{"formula": "SiBiP", "sg": "Cc, monoclinic", "xc": "r2SCAN+rVV10", "EFG tensor eigenvalue V_zz for P [×10²¹ V/m²]": -4.22, "EFG asymmetry parameter η at the P site": 0.09}
{"formula": "Y5SnGe2", "sg": "I4/mcm, tetragonal", "xc": "r2SCAN meta-GGA", "EFG tensor eigenvalue V_zz for Sn [×10²¹ V/m²]": -0.91, "EFG asymmetry parameter η at the Sn site": 0.00, "EFG tensor eigenvalue V_zz for Ge [×10²¹ V/m²]": -3.34, "EFG asymmetry parameter η at the Ge site": 0.82, "magnitude of C_Q(Ge) [MHz]": 15.8, "highest zero-field quadrupole resonance frequency of the Ge nuclei [MHz]": 2.49}
{"formula": "MgPdZn11", "sg": "C2/m", "xc": "r2SCAN meta-GGA", "EFG tensor eigenvalue V_zz for Mg [×10²¹ V/m²]": -0.43, "EFG asymmetry parameter η at the Mg site": 0.65, "magnitude of C_Q(Mg) [MHz]": 2.09, "highest zero-field quadrupole resonance frequency of the Mg nuclei [MHz]": 0.585, "EFG tensor eigenvalue V_zz for Pd [×10²¹ V/m²]": 3.12, "EFG asymmetry parameter η at the Pd site": 0.35}
{"formula": "Ca2AgO2(AsO4)", "sg": "Cmc21, orthorhombic", "xc": "r2SCAN meta-GGA", "EFG tensor eigenvalue V_zz for Ag [×10²¹ V/m²]": -6.16, "EFG asymmetry parameter η at the Ag site": 0.35, "EFG tensor eigenvalue V_zz for Ca [×10²¹ V/m²]": -1.21, "EFG asymmetry parameter η at the Ca site": 0.90, "magnitude of C_Q(Ca) [MHz]": 1.20, "highest zero-field quadrupole resonance frequency of the Ca nuclei [MHz]": 0.234}
{"formula": "Sr2Mg(OH)6", "sg": "P21/c, monoclinic", "xc": "r2SCAN meta-GGA", "EFG tensor eigenvalue V_zz for Sr [×10²¹ V/m²]": -2.79, "EFG asymmetry parameter η at the Sr site": 0.49, "magnitude of C_Q(Sr) [MHz]": 20.6, "highest zero-field quadrupole resonance frequency of the Sr nuclei [MHz]": 3.37, "EFG tensor eigenvalue V_zz for Mg [×10²¹ V/m²]": 1.59, "EFG asymmetry parameter η at the Mg site": 0.65}
{"formula": "Hf2PN", "sg": "P63/mmc", "xc": "r2SCAN meta-GGA", "EFG tensor eigenvalue V_zz for Hf [×10²¹ V/m²]": -2.77, "EFG asymmetry parameter η at the Hf site": 0.00, "magnitude of C_Q(Hf) [MHz]": 226, "highest zero-field quadrupole resonance frequency of the Hf nuclei [MHz]": 48.4, "EFG tensor eigenvalue V_zz for P [×10²¹ V/m²]": 0.62, "EFG asymmetry parameter η at the P site": 0.00}
{"formula": "La2TeS2", "sg": "P-3m1, trigonal", "xc": "r2SCAN+rVV10", "EFG tensor eigenvalue V_zz for La [×10²¹ V/m²]": 3.24, "EFG asymmetry parameter η at the La site": 0.00, "magnitude of C_Q(La) [MHz]": 16.2, "highest zero-field quadrupole resonance frequency of the La nuclei [MHz]": 3.46, "EFG tensor eigenvalue V_zz for Te [×10²¹ V/m²]": -0.96, "EFG asymmetry parameter η at the Te site": 0.00}
{"formula": "NaTlGaI3", "sg": "P21/m, monoclinic", "xc": "r2SCAN+rVV10", "EFG tensor eigenvalue V_zz for Ga [×10²¹ V/m²]": 3.90, "EFG asymmetry parameter η at the Ga site": 0.44, "magnitude of C_Q(Ga) [MHz]": 16.1, "highest zero-field quadrupole resonance frequency of the Ga nuclei [MHz]": 8.32}
{"formula": "RbWCl6", "sg": "C2/c", "xc": "r2SCAN+U+rVV10", "EFG tensor eigenvalue V_zz for Rb [×10²¹ V/m²]": -1.27, "EFG asymmetry parameter η at the Rb site": 0.83, "magnitude of C_Q(Rb) [MHz]": 4.08, "highest zero-field quadrupole resonance frequency of the Rb nuclei [MHz]": 2.26, "EFG tensor eigenvalue V_zz for W [×10²¹ V/m²]": 28.1, "EFG asymmetry parameter η at the W site": 0.62}
{"formula": "Ba2Cu2Al", "sg": "Immm, orthorhombic", "xc": "r2SCAN meta-GGA", "EFG tensor eigenvalue V_zz for Ba [×10²¹ V/m²]": -2.45, "EFG asymmetry parameter η at the Ba site": 0.53, "magnitude of C_Q(Ba) [MHz]": 14.0, "highest zero-field quadrupole resonance frequency of the Ba nuclei [MHz]": 7.32, "EFG tensor eigenvalue V_zz for Cu [×10²¹ V/m²]": 3.55, "EFG asymmetry parameter η at the Cu site": 0.65}
{"formula": "Ba6AuP2N", "sg": "P21/c", "xc": "r2SCAN+rVV10", "EFG tensor eigenvalue V_zz for P [×10²¹ V/m²]": 1.81, "EFG asymmetry parameter η at the P site": 0.93, "EFG tensor eigenvalue V_zz for N [×10²¹ V/m²]": 1.21, "EFG asymmetry parameter η at the N site": 0.92, "magnitude of C_Q(N) [MHz]": 0.599, "highest zero-field quadrupole resonance frequency of the N nuclei [MHz]": 0.587}
{"formula": "FeInVF6", "sg": "C2, monoclinic", "xc": "r2SCAN+U", "EFG tensor eigenvalue V_zz for Fe [×10²¹ V/m²]": 17.7, "EFG asymmetry parameter η at the Fe site": 0.19, "EFG tensor eigenvalue V_zz for In [×10²¹ V/m²]": -2.07, "EFG asymmetry parameter η at the In site": 0.11, "magnitude of C_Q(In) [MHz]": 38.7, "highest zero-field quadrupole resonance frequency of the In nuclei [MHz]": 6.44}
{"formula": "Au4AlP10", "sg": "R3m", "xc": "r2SCAN meta-GGA", "EFG tensor eigenvalue V_zz for Al [×10²¹ V/m²]": -1.68, "EFG asymmetry parameter η at the Al site": 0.00, "magnitude of C_Q(Al) [MHz]": 5.95, "highest zero-field quadrupole resonance frequency of the Al nuclei [MHz]": 1.78}
{"formula": "SrNi2P2", "sg": "I4/mmm, tetragonal", "xc": "r2SCAN meta-GGA", "EFG tensor eigenvalue V_zz for Sr [×10²¹ V/m²]": -1.12, "EFG asymmetry parameter η at the Sr site": 0.00, "magnitude of C_Q(Sr) [MHz]": 8.22, "highest zero-field quadrupole resonance frequency of the Sr nuclei [MHz]": 1.37, "EFG tensor eigenvalue V_zz for Ni [×10²¹ V/m²]": 1.46, "EFG asymmetry parameter η at the Ni site": 0.00}
{"formula": "Hf3NbZn4", "sg": "P4/mmm, tetragonal", "xc": "r2SCAN meta-GGA", "EFG tensor eigenvalue V_zz for Nb [×10²¹ V/m²]": -0.88, "EFG asymmetry parameter η at the Nb site": 0.00, "magnitude of C_Q(Nb) [MHz]": 6.81, "highest zero-field quadrupole resonance frequency of the Nb nuclei [MHz]": 1.13}
{"formula": "TiNbCr4", "sg": "F-43m, cubic", "xc": "r2SCAN meta-GGA", "EFG tensor eigenvalue V_zz for Ti [×10²¹ V/m²]": 0.00, "EFG tensor eigenvalue V_zz for Nb [×10²¹ V/m²]": 0.00, "EFG tensor eigenvalue V_zz for Cr [×10²¹ V/m²]": -1.25, "EFG asymmetry parameter η at the Cr site": 0.00, "magnitude of C_Q(Cr) [MHz]": 4.52, "highest zero-field quadrupole resonance frequency of the Cr nuclei [MHz]": 2.26}